Computed values

Calculations on In and K on each other's sites in K3InP2 (Ibam) (charge: 0) with r²SCAN+rVV10 yield an E_f (close antisite pair) of 1.98 eV. Calculations on the aluminum–germanium anti-site defect pair in rhombohedral aluminum germanide (Al6Ge5) (R-3c) (charge: 0) with r2SCAN yield an E_f (close antisite pair) of 1.08 eV. With r2SCAN, we obtain for the copper–indium anti-site defect pair in CuAu-type CuInS2 (charge: 0) an E_f (close antisite pair) of 0.99 eV. Calculations on the boron–lithium anti-site defect pair in o-LiBH4 (charge: 0) with r2SCAN (remark: ends as another defect, in which an exchanged atom lies far from the site that it was given) yield an E_f (close antisite pair) of 2.40 eV. With r²SCAN+rVV10, we obtain for Ba and Bi on each other's sites in Ba2BiFeSe5 (Pnma) (charge: 0) an E_f (close antisite pair) of 1.37 eV. Calculations on the barium–vanadium anti-site defect pair in orthorhombic barium vanadium nitride (Ba2VN3) (Cmce) (charge: 0) with r2SCAN yield an E_f (close antisite pair) of 5.99 eV. With r2SCAN, we obtain for Al and Ga on each other's sites in GaAl3N4 (Pm) (charge: 0) an E_f (close antisite pair) of -0.04 eV. With r2SCAN, we obtain for the strontium–tantalum anti-site defect pair in cubic strontium tantalum oxide (Sr6TaO8) (Fm-3m) (charge: 0) an E_f (close antisite pair) of 3.06 eV. Calculations on the iron–vanadium anti-site defect pair in monoclinic iron vanadium oxide (Fe2V4O13) (P21/c) (charge: 0) with r²SCAN+U yield an E_f (close antisite pair) of 1.58 eV. Calculations on the iridium–molybdenum anti-site defect pair in hexagonal MoIr3 intermetallic (P63/mmc) (charge: 0) with r2SCAN yield an E_f (close antisite pair) of 1.34 eV. Calculations on Ge and Pd on each other's sites in YPdGe (Imm2) (charge: 0) with r2SCAN yield an E_f (close antisite pair) of 1.44 eV. Calculations on Al and Y on each other's sites in YV2Al20 (Fd-3m) (charge: 0) with r2SCAN yield an E_f (close antisite pair) of 1.00 eV. With r²SCAN+U, we obtain for the fluorine–manganese anti-site defect pair in alpha-MnF4 (charge: 0) (remark: ends as another defect, in which an exchanged atom lies far from the site that it was given) an E_f (close antisite pair) of 5.72 eV. Calculations on the aluminum–silicon anti-site defect pair in orthorhombic iron aluminum silicide (Fe3Al2Si4) (Cmcm) (charge: 0) with r2SCAN yield an E_f (close antisite pair) of 0.39 eV. Calculations on the aluminum–gold anti-site defect pair in cubic Au4Al intermetallic (P213) (charge: 0) with r2SCAN yield an E_f (close antisite pair) of 0.71 eV. With r2SCAN, we obtain for the sulfur–selenium anti-site defect pair in cubic ordered ZnSe0.25S0.75 (P-43m) (charge: 0) an E_f (close antisite pair) of -0.03 eV. Calculations on the cobalt–copper anti-site defect pair in tetragonal Sr2Cu2CoO2S2 (I4/mmm) (charge: 0) with r2SCAN yield an E_f (close antisite pair) of 0.84 eV. With r2SCAN, we obtain for the tin–tungsten anti-site defect pair in α-SnWO4 (charge: 0) an E_f (close antisite pair) of 3.25 eV. Calculations on P and S on each other's sites in Ag3PS4 (Pmn21) (charge: 0) with r2SCAN yield an E_f (close antisite pair) of 3.73 eV. Calculations on the bismuth–oxygen anti-site defect pair in monoclinic bismuth oxide (BiO2) (C2/c) (charge: 0) with r2SCAN (remark: ends as another defect, in which an exchanged atom lies far from the site that it was given) yield an E_f (close antisite pair) of 7.65 eV. Calculations on the gallium–lanthanum anti-site defect pair in rhombohedral perovskite LaGaO3 (charge: 0) with r2SCAN yield an E_f (close antisite pair) of 5.13 eV. With r2SCAN, we obtain for the iridium–silicon anti-site defect pair in ThCr2Si2-type NdIr2Si2 (charge: 0) an E_f (close antisite pair) of 3.37 eV. With r2SCAN, we obtain for the tantalum–titanium anti-site defect pair in cubic titanium tantalum carbide (TiTa3C4) (Pm-3m) (charge: 0) an E_f (close antisite pair) of 0.09 eV.